DFT results

Task: estimate the r²SCAN result for the (10-12) surface of Fe3Ni2Si3 in P63/mcm.
Answer: r2SCAN energy change on adsorption of H2O without dissociation -0.44 eV

Q: What does r²SCAN give for the (001) facet of AlMgNa2Ge2 in P-4m2, No. 115?
A: The r2SCAN energy change on adsorption of H2O without dissociation is -0.53 eV.